Compound, Space group, Theory, Remark, Highest phonon wavenumber at q = 0 (without LO–TO splitting) [cm-1]
Hf2Pt2Se7Te, P3m1, vdW-DF3-opt1, without LO-TO splitting, 222